r2SCAN gives monoclinic PdCa2P in P2_1/m a ΔE_hull of 120 meV/atom, an atomization energy per atom of 3.90 eV/atom, a Fermi-level density of states of 0.59 per eV per atom, an unrenormalized Sommerfeld coefficient γ0 of 5.52 mJ/(mol K²) and a density of 3.94 g/cc.

r2SCAN predicts that tetragonal AlPt9Ti2 in P4/mmm has a ΔE_hull of 0.0 meV/atom, an atomization energy per atom of 6.22 eV/atom, a Fermi-level density of states of 0.35 per eV per atom, an unrenormalized Sommerfeld coefficient γ0 of 10.1 mJ/(mol K²), a density of 17.39 g/cc and a heat of formation with spin-orbit effects included of -0.856 eV/atom.

r2SCAN predicts that CrCo5As in P4/mmm has a ΔE_hull of 278 meV/atom, an atomization energy per atom of 4.12 eV/atom, a Fermi-level density of states of 0.80 per eV per atom, an unrenormalized Sommerfeld coefficient γ0 of 13.23 mJ/(mol K²) and a density of 8.36 g/cc.

r2SCAN gives orthorhombic Sn3InBa4 in Pmm2 a ΔE_hull of 10 meV/atom, an atomization energy per atom of 3.33 eV/atom, a Fermi-level density of states of 0.41 per eV per atom, an unrenormalized Sommerfeld coefficient γ0 of 7.68 mJ/(mol K²), a density of 5.22 g/cc and a heat of formation with spin-orbit effects included of -0.790 eV/atom.

r2SCAN predicts that trigonal SnIn6Ca2 in P-3m1 has a ΔE_hull of 75 meV/atom, an atomization energy per atom of 2.75 eV/atom, a Fermi-level density of states of 0.39 per eV per atom, an unrenormalized Sommerfeld coefficient γ0 of 8.37 mJ/(mol K²), a density of 5.97 g/cc and a heat of formation with spin-orbit effects included of -0.324 eV/atom.

r2SCAN+rVV10 gives La2Al2I in P63/mmc a ΔE_hull of 0.0 meV/atom, an atomization energy per atom of 4.41 eV/atom, a Fermi-level density of states of 0.36 per eV per atom, an unrenormalized Sommerfeld coefficient γ0 of 4.25 mJ/(mol K²), a density of 5.19 g/cc and a heat of formation with spin-orbit effects included of -0.929 eV/atom.

r2SCAN+rVV10 predicts that PaSbTe in P4/nmm has a ΔE_hull of 0.0 meV/atom, an atomization energy per atom of 4.92 eV/atom, a Fermi-level density of states of 0.41 per eV per atom, an unrenormalized Sommerfeld coefficient γ0 of 2.88 mJ/(mol K²), a density of 9.32 g/cc and a heat of formation with spin-orbit effects included of -0.864 eV/atom.

r2SCAN predicts that tetragonal Cr2LuSi2 in I4/mmm has a ΔE_hull of 0.0 meV/atom, an atomization energy per atom of 4.65 eV/atom, a Fermi-level density of states of 0.43 per eV per atom, an unrenormalized Sommerfeld coefficient γ0 of 5.00 mJ/(mol K²) and a density of 6.85 g/cc.

r2SCAN predicts that tetragonal ordered CaGa0.8Al0.2 in P4/mmm has a ΔE_hull of 74 meV/atom, an atomization energy per atom of 2.96 eV/atom, a Fermi-level density of states of 0.43 per eV per atom, an unrenormalized Sommerfeld coefficient γ0 of 2.04 mJ/(mol K²) and a density of 3.43 g/cc.

r2SCAN+rVV10 predicts that triclinic Nb3Te5 in P1 has a ΔE_hull of 46 meV/atom, an atomization energy per atom of 4.61 eV/atom, a Fermi-level density of states of 0.21 per eV per atom, an unrenormalized Sommerfeld coefficient γ0 of 3.92 mJ/(mol K²), a density of 7.46 g/cc and a heat of formation with spin-orbit effects included of -0.500 eV/atom.

r2SCAN predicts that tetragonal Ir4TiY2Ge3 in P-4m2 has a ΔE_hull of 35 meV/atom, an atomization energy per atom of 6.22 eV/atom, a Fermi-level density of states of 0.51 per eV per atom, an unrenormalized Sommerfeld coefficient γ0 of 12.0 mJ/(mol K²), a density of 11.28 g/cc and a heat of formation with spin-orbit effects included of -0.900 eV/atom.

r2SCAN gives orthorhombic GaIn4Ag8 in Pmm2 a ΔE_hull of 77 meV/atom, an atomization energy per atom of 2.70 eV/atom, a Fermi-level density of states of 0.32 per eV per atom, an unrenormalized Sommerfeld coefficient γ0 of 9.8 mJ/(mol K²) and a density of 9.04 g/cc.

r2SCAN gives rhombohedral IrNi2CoSc4 in R-3m a ΔE_hull of 10 meV/atom, an atomization energy per atom of 5.26 eV/atom, a Fermi-level density of states of 0.46 per eV per atom, an unrenormalized Sommerfeld coefficient γ0 of 8.64 mJ/(mol K²), a density of 7.10 g/cc and a heat of formation with spin-orbit effects included of -0.599 eV/atom.

r2SCAN predicts that tetragonal In3Hf2 in P4/m has a ΔE_hull of 3 meV/atom, an atomization energy per atom of 4.24 eV/atom, a Fermi-level density of states of 0.47 per eV per atom, an unrenormalized Sommerfeld coefficient γ0 of 5.60 mJ/(mol K²), a density of 10.77 g/cc and a heat of formation with spin-orbit effects included of -0.254 eV/atom.

r2SCAN predicts that cubic SnCoLa3 in Pm-3m has a ΔE_hull of 30 meV/atom, an atomization energy per atom of 4.42 eV/atom, a Fermi-level density of states of 0.66 per eV per atom, an unrenormalized Sommerfeld coefficient γ0 of 7.80 mJ/(mol K²), a density of 6.69 g/cc and a heat of formation with spin-orbit effects included of -0.460 eV/atom.

r2SCAN predicts that Fe2Ni8Rh in C2/m has a ΔE_hull of 29 meV/atom, an atomization energy per atom of 4.80 eV/atom, a Fermi-level density of states of 0.86 per eV per atom, an unrenormalized Sommerfeld coefficient γ0 of 22.4 mJ/(mol K²) and a density of 9.28 g/cc.

r2SCAN predicts that orthorhombic InCuRhCa2 in Imm2 has a ΔE_hull of 16 meV/atom, an atomization energy per atom of 3.61 eV/atom, a Fermi-level density of states of 0.55 per eV per atom, an unrenormalized Sommerfeld coefficient γ0 of 6.50 mJ/(mol K²) and a density of 5.44 g/cc.

r2SCAN gives orthorhombic In3RhBa in Cmmm a ΔE_hull of 56 meV/atom, an atomization energy per atom of 3.48 eV/atom, a Fermi-level density of states of 0.43 per eV per atom, an unrenormalized Sommerfeld coefficient γ0 of 5.05 mJ/(mol K²) and a density of 7.46 g/cc.

r2SCAN gives orthorhombic In4Fe2Y5 in Pbam a ΔE_hull of 128 meV/atom, an atomization energy per atom of 3.96 eV/atom, a Fermi-level density of states of 0.55 per eV per atom, an unrenormalized Sommerfeld coefficient γ0 of 14.2 mJ/(mol K²) and a density of 6.33 g/cc.

r2SCAN gives monoclinic TaTi2C2 in C2/c a ΔE_hull of 71 meV/atom, an atomization energy per atom of 7.32 eV/atom, a Fermi-level density of states of 0.40 per eV per atom, an unrenormalized Sommerfeld coefficient γ0 of 4.75 mJ/(mol K²), a density of 8.02 g/cc and a heat of formation with spin-orbit effects included of -0.806 eV/atom.

r2SCAN predicts that Mg2Ni2Ga in C2/c has a ΔE_hull of 52 meV/atom, an atomization energy per atom of 3.39 eV/atom, a Fermi-level density of states of 0.33 per eV per atom, an unrenormalized Sommerfeld coefficient γ0 of 3.85 mJ/(mol K²) and a density of 5.19 g/cc.

r2SCAN predicts that cubic Ni6La12Sr in Im-3 has a ΔE_hull of 39 meV/atom, an atomization energy per atom of 4.21 eV/atom, a Fermi-level density of states of 1.37 per eV per atom, an unrenormalized Sommerfeld coefficient γ0 of 61.4 mJ/(mol K²) and a density of 6.09 g/cc.

r2SCAN gives trigonal Pt3Co2Ti4 in P-3m1 a ΔE_hull of 75 meV/atom, an atomization energy per atom of 5.71 eV/atom, a Fermi-level density of states of 0.50 per eV per atom, an unrenormalized Sommerfeld coefficient γ0 of 10.62 mJ/(mol K²), a density of 11.12 g/cc and a heat of formation with spin-orbit effects included of -0.684 eV/atom.

r2SCAN gives orthorhombic ordered SrMg0.5Zn0.5Au in Ibam a ΔE_hull of 30 meV/atom, an atomization energy per atom of 2.87 eV/atom, a Fermi-level density of states of 0.61 per eV per atom, an unrenormalized Sommerfeld coefficient γ0 of 4.35 mJ/(mol K²), a density of 7.14 g/cc and a heat of formation with spin-orbit effects included of -0.610 eV/atom.